When CaZn2Sn2 in I4/mmm is calculated with r2SCAN, the total magnetic moment is 0.00 μB per formula unit. When Na2BaGeO4 in P2_13, #198 is calculated with HSE06, the total magnetic moment per formula unit is 0.00 μB. We ran r2SCAN+rVV10 on Cd3SbI3 in Pmm2, #25 and found that its net moment is 0.00 μB/formula unit. We ran r2SCAN on ZrAlB in Cmcm, #63 and found that its net moment is 0.00 μB/formula unit. We ran r2SCANh on VTcF6 in R-3, #148 and found that its net magnetic moment is 0.00 μB/formula unit. When Lu3InO in Pm-3m, #221 is calculated with r2SCAN, the net magnetic moment is 0.00 μB per formula unit. We ran r2SCAN+rVV10 on NiCu2GeP4 in Cm, #8 and found that its total magnetic moment is 0.00 μB/formula unit. We ran r2SCAN on MnGe2 in I4/mcm, #140 and found that its net moment is 0.00 μB/formula unit. We ran r2SCAN on Ruddlesden–Popper K2La2Ti3O10 and found that its net moment per formula unit is 0.00 μB. When HgSe in I4/m, #87 is calculated with r2SCAN, the net magnetic moment is 0.00 μB/formula unit. We ran r2SCAN on B2 NiGa in Pm-3m and found that its net moment per formula unit is 0.00 μB. We ran HISS on kesterite-type Cu2MnSnS4 (remark: not the ground state) and found that its magnetic moment is 5.00 μB per formula unit. When TlAgSe in Pnma, #62 is calculated with optB86b-vdW, the total magnetic moment per formula unit is 0.00 μB. We ran HSE06 on Ca16N8BrF7 in P-1, #2 and found that its total magnetic moment per formula unit is 0.00 μB. We ran EV93 on FeRh3Al2 in P4/mmm, #123 and found that its total magnetic moment is 4.19 μB per formula unit. We ran r2SCAN+rVV10 on Cs3La2PaSe6 in C2/m, #12 and found that its net moment per formula unit is 0.00 μB. We ran r2SCAN on SiO2 in Ia-3 and found that its magnetic moment is 0.00 μB/formula unit. When BiSc4Te3 in Cmmm, #65 is calculated with r2SCAN+rVV10, the magnetic moment per formula unit is 0.00 μB. We ran HSE06+D3 on SnS2 in C2/m, #12 and found that its magnetic moment is 0.00 μB per formula unit. We ran r2SCAN on SrCoZn6 in P4/mmm, #123 (remark: another spin order may be lower) and found that its total magnetic moment is 1.49 μB/formula unit. When MgAl2CS2 in P-3m1, #164 is calculated with r2SCAN+rVV10, the total spin moment is 0.00 μB per formula unit. When Li3MgS8 in R-3 is calculated with r2SCAN, the total spin moment is 0.00 μB per formula unit. When ZrTi2O in Cc, #9 is calculated with r2SCAN, the net magnetisation is 0.00 μB per formula unit. When Al2RuO5 in P-1, #2 is calculated with r2SCAN (remark: the magnetic order is undecided), the total spin moment is 2.0 μB/formula unit. We ran r2SCAN on Lu3Bi13O24 in R3, #146 and found that its total magnetic moment is 0.00 μB per formula unit. We ran PBE on PdPtAl in Pnma, #62 and found that its magnetic moment is 0.00 μB/formula unit. When Ho3BiN in Pm-3m, #221 is calculated with r2SCAN (remark: 4f moments left out), the total magnetic moment is 0.00 μB per formula unit. We ran r2SCAN+rVV10 on Rh3TeBr7 in P3m1, #156 and found that its magnetic moment per formula unit is 0.00 μB. When Fe3Sb in Pm-3m, #221 is calculated with r2SCAN, the total magnetic moment is 8.42 μB/formula unit. When CeTe2S in Cmcm, #63 is calculated with r2SCAN+rVV10 (remark: the magnetic order is undecided), the total magnetic moment is 0.00 μB/formula unit. When VPd9Zn2 in P4/mmm, #123 is calculated with r2SCAN, the total magnetic moment is 0.00 μB per formula unit. We ran r2SCAN on ScZr2Fe in Imm2, #44 and found that its magnetic moment is 0.00 μB/formula unit.